Computed values

- NTa [P63/mmc, no. 194], isolated Cu impurity: r2SCAN E_sol(Cu) 2.49 eV, enthalpy of solution of Cu at saturation 2.49 eV, relaxation volume of the Cu solute -1.6 Å^3, heat of solution at saturation minus that from the element 0.00 eV
- HfTi5C5 [C2/m], dilute Cu solute: r2SCAN E_sol(Cu) 1.48 eV, enthalpy of solution of Cu at saturation 1.58 eV, relaxation volume of the Cu solute 10.2 Å^3, heat of solution at saturation minus that from the element 0.10 eV